Compound  Space group  Theory  Result
AsLa4NSe2  P2/m  r2SCAN+rVV10  nearest neighbours (La–N) 2.71 Å; nearest neighbours (La–As) 2.94 Å; nearest neighbours (La–Se) 3.00 Å
Al$_{9}$Co$_{2}$  P2$_{1}$/c  r2SCAN  states at the Fermi level per eV per atom of its element (Co 3d) 0.33; states at the Fermi level per eV per atom of its element (Al 3p) 0.15
W$_{5}$Ti$_{3}$  Cmmm  EAM (force field)  volume 16.5 Å³/atom
Ir$_{5}$Sr$_{2}$Si$_{4}$  Fmmm  r2SCAN  field gradient Vzz (Sr) 4.75 ×10²¹ V/m²; field gradient's asymmetry (Sr) 0.86; quadrupole coupling size (Sr) 35.0 MHz; highest NQR line (Sr) 5.47 MHz; field gradient Vzz (Si) -3.65 ×10²¹ V/m²; field gradient's asymmetry (Si) 0.89